Calculations on monoclinic ZrSe2Br2 (space group C2/m, monoclinic) with rVV10 yield a unit cell volume of 558.4 Å³ and a number of formula units Z of 4.
Calculations on Ba2PtNiSe6 (space group Fm-3m) with PBEsol yield a unit cell volume of 947.5 Å³ and a number of formula units Z of 4.
Calculations on rhombohedral In3Al2P2As3 (space group R3m, rhombohedral) with LDA yield a unit cell volume (hexagonal axes) of 730.7 Å³, a number of formula units Z of 3 and a volume per atom of 24.36 Å³.
Calculations on Na3Sn2ClF6 (space group R-3c) with rVV10 yield a unit cell volume (hexagonal axes) of 1232 Å³, a number of formula units Z of 6 and a volume per atom of 17.11 Å³.
With LDA, we obtain for AuHg3S2 (space group Pmma) a unit cell volume of 251.2 Å³, a number of atoms in the cell of 12 and a volume per atom of 20.93 Å³.
With PET-OMAD-S (machine-learned potential), we obtain for Ba3ZnHgP4 (space group Cm) a unit cell volume (18 atoms) of 465.7 Å³.
With r2SCAN+rVV10, we obtain for cubic AcPtSb (space group P213, cubic) a unit cell volume of 344.5 Å³, a number of formula units Z of 4 and a volume per atom of 28.71 Å³.
Calculations on monoclinic Y6C3I7 (space group Cm, monoclinic) with r2SCAN+rVV10 yield a unit cell volume of 903.7 Å³, a number of formula units Z of 2 and a volume per atom of 28.24 Å³.
Calculations on cubic PbNbO3 (space group Pm-3m, cubic) with PBEsol yield a unit cell volume of 65.80 Å³, a number of formula units Z of 1 and a volume per atom of 13.16 Å³.
With r²SCAN, we obtain for rhombohedral La2Ce3P4Te (space group R-3m, rhombohedral) a unit cell volume (hexagonal axes, 30 atoms) of 843.6 Å³.
Calculations on NbW2Si6 (space group C222) with HSE06 yield a unit cell volume of 245.2 Å³ and a number of formula units Z of 2.
With r2SCAN+rVV10, we obtain for Al2Sn4O10(O2) (space group P-1) a unit cell volume (18 atoms) of 254.7 Å³.